Task: estimate the r²SCAN+rVV10 result for monolayer PbI2 supported on Au(110).
Answer: unrelaxed interfacial cleavage energy 0.460 J/m², sheet-to-surface distance 2.68 Å, contact work function 5.05 eV and shift of the vacuum level caused by the 2D overlayer -0.716 eV

Task: estimate the GW (G0W0 from r²SCAN) result for Mg2Cd5STe6 [R3m] (+1.2% biaxial strain in the (0001) plane).
Answer: calculated band-gap energy 1.4 eV

Task: estimate the r²SCAN+rVV10 result for La4GaSe2S [P2/m].
Answer: Drude plasma energy ħΩ_p 2.90 eV, RMS Fermi velocity 4.21 ×10⁵ m/s, λ × ρ_0 26.8 ×10⁻¹⁶ Ω m², minimum plasma energy ħω_p 2.71 eV, maximum plasma energy ħω_p 3.23 eV and best-axis ρλ 23.5 ×10⁻¹⁶ Ω m²

Task: estimate the r²SCAN with HSE06 band edges result for N on Se's site in Sr2Zn2O2SeS [P3m1] (remark: further charges may be stable).
Answer: ZPL of the conduction-band-to-defect transition (initial charge state 0) 2.13 eV, reorganisation energy λ for electron capture by a centre of charge 0 0.99 eV, ⟨ħω⟩ (e⁻ capture, initial q = 0) 32 meV, Huang–Rhys factor (lower bound) for electron capture in the 0 charge state 31.4, classical barrier for nonradiative electron capture in the 0 charge state 0.33 eV and vertical emission energy for radiative electron capture by the 0 state 1.14 eV

Q: What does HSE06 give for LuWO4 [I41/a]?
A: The clamped-ion dielectric permittivity ε(∞) is 4.55, the refraction index is 2.13, the double refraction is 0.014, the below-bandgap Fresnel reflectance is 0.131 and the electronic dipole polarizability is 9.30 Å³ per formula unit.

Task: estimate the r²SCAN+rVV10 result for SrSnS2 [Pmc21].
Answer: mean atomic volume 25 Å3/atom

Q: What does r²SCAN give for Zr6Ti12TaSbO40 [P2]?
A: The mass density is 5.31 g/cc, the energy above the lowest-energy combination of other phases is 27 meV/atom and the energy of cohesion is 6.91 eV/atom.

Q: What does PBEsol+DMFT give for Fe3Al4 [C2/m]?
A: The largest local d moment surviving at long times in the paramagnet is 1.025 Bohr magnetons, the largest instantaneous d-shell magnetic moment is 1.982 Bohr magnetons and the quasi-particle mass in units of the bare band mass is 2.438.

Task: estimate the LDA (VWN) result for MgPt2Ga [I4/mmm].
Answer: DOS within ~0.2 eV of E_F 0.214 states/eV per atom and avg. Fermi velocity v_F 10.69 10⁵ m/s

Task: estimate the r²SCAN result for Li2(BH4)(NH2) [R-3].
Answer: phonon frequency ω of the mode with the highest Raman intensity 2359 cm⁻¹, area % of the strongest Raman peak 33, scattering efficiency of the strongest Raman line 150 ×10⁻⁹ per cm per sr, combined scattering efficiency of all Raman-active modes 440 ×10⁻⁹ per cm per sr and directionally averaged high-frequency permittivity 2.33

Task: estimate the r²SCAN result for Sc8GeP3Te4 [R-3m].
Answer: main component V_zz of the EFG tensor at Ge 0.77 ×10²¹ V/m², Ge-site field-gradient asymmetry parameter 0.00, magnitude of C_Q(Ge) 3.66 MHz, highest NQR transition frequency for Ge 0.609 MHz, main component V_zz of the EFG tensor at P -0.16 ×10²¹ V/m² and P-site field-gradient asymmetry parameter 0.77

Task: estimate the r²SCAN result for Cl on S's site next to interstitial H in 2H-WS2 [P63/mmc].
Answer: pair binding energy (Cl_{S}^{•} + H_{i}^{•} -> (Cl_{S}–H_{i})^{••}, positive = bound) -0.35 eV, pair binding energy (Cl_{S}^{×} + H_{i}^{×} -> (Cl_{S}–H_{i})^{×}, positive = bound) 0.95 eV and pair binding energy (Cl_{S}^{×} + H_{i}′ -> (Cl_{S}–H_{i})′, positive = bound) 0.82 eV

Task: estimate the dielectric-dependent PBE0 result for 4H-SiC covered by amorphous Ba0.8Ti0.2O1.2 (remark: a learned potential made the glass).
Answer: calculated E_g of the dielectric 4.646 eV

Q: What does r²SCAN+rVV10 give for AgCdGaTe3 [I-42d]?
A: The bulk modulus B is 47 GPa.

Task: estimate the r²SCAN result for MnFe2AuN [P4/mmm].
Answer: formation energy from the elements -0.2 eV/atom

Q: What does r²SCAN+rVV10 with HSE06 band edges give for monolayer ZrNCl on CoSi2(111) (remark: this method failed a lab check: a barrier's change between two contacts, against spectra)?
A: The barrier height Φ_Bn is 0.42 eV and the barrier height Φ_Bp is 2.461 eV.